Computed values

[PBE] NiAgAl3 (P3m1): volume of the conventional unit cell (Z = 1) = 79.04 Å³
[r2SCAN] FeAu4PdSb (P4/mmm) (remark: not the ground state): volume of the conventional unit cell = 131.1 Å³, number of formula units Z = 1
[optB88-vdW] Sr2CaRhS6 (P21/c): volume of the conventional unit cell = 458.2 Å³, number of formula units Z = 2
[r2SCAN+SOC] BaMgZn2Ga2 (P-3m1): volume of the conventional unit cell (Z = 1) = 132.6 Å³, volume per atom = 22.10 Å³
[HSE06] VCu5 (Cmmm) (remark: not the ground state; doubtful: the cell isn't fully relaxed): volume of the conventional unit cell (12 atoms) = 153.5 Å³
[r2SCAN+D3(BJ)] C8H14O6Se2 (P-1): volume of the conventional unit cell (30 atoms) = 274.3 Å³, volume per atom = 9.144 Å³
[rev-vdW-DF2] CuSnO2 (P4/nmm): volume of the conventional unit cell (8 atoms) = 117.7 Å³, volume per atom = 14.72 Å³
[r2SCAN] InAl2NAs2 (Cm): volume of the conventional unit cell = 232.1 Å³, number of atoms in the cell = 12
[r2SCAN] SrPtH4 (Immm): volume of the conventional unit cell = 148.0 Å³, number of atoms in the cell = 12
[PET-OMat-S (machine-learned potential)] TiMoCo2Si2 (Pmc21): volume of the conventional unit cell = 153.1 Å³, number of formula units Z = 2
[MACE-MPA-0 (machine-learned potential)] RhCu (P3m1): volume of the conventional unit cell (Z = 2) = 53.18 Å³
[PBEsol] TaNbN (Pca21): volume of the conventional unit cell (Z = 4) = 157.7 Å³, volume per atom = 13.14 Å³
[vdW-DF-cx] K2Sr2Te3 (R-3m): volume of the conventional unit cell (hexagonal axes, Z = 3) = 808.9 Å³
[r2SCAN] FePdP (P4/nmm): volume of the conventional unit cell = 79.02 Å³, number of formula units Z = 2
[PBEsol] Sn2GeSi (P3m1): volume of the conventional unit cell = 221.3 Å³, number of atoms in the cell = 8
[optB88-vdW] TaNb (R-3m): volume of the conventional unit cell (hexagonal axes) = 338.6 Å³, number of atoms in the cell = 18